First-principles data

Within r2SCAN+rVV10, Cs9Sb2I3 (P-3m1) is found to have a total magnetic moment per formula unit of 0.00 μB.
Within DFT (r2SCAN), SrAlSiN3 (P21) is found to have a net magnetic moment of 0.00 μB/formula unit.
Within DFT-LDA, MnS (Fm-3m) (remark: other calculations of this phase find no net moment) is found to have a magnetic moment per formula unit of 3.57 μB.
Within DFT (r2SCAN), Be4ThN4 (I422) is found to have a magnetic moment of 0.00 μB/formula unit.
Within r2SCAN+D4, LiAsTeS (Pm) is found to have a net magnetic moment of 0.00 μB/formula unit.
CuAmO2 (P63/mmc) was studied in r2SCAN+U, where its magnetic moment equals 0.00 μB/formula unit.
Ca3MgSe4 (P4/mmm) was studied in HSEsol, where its net magnetic moment per formula unit equals 0.00 μB.
CaIr2P2 (P3221) was studied in DFT (r2SCAN), where its total spin moment per formula unit equals 0.00 μB.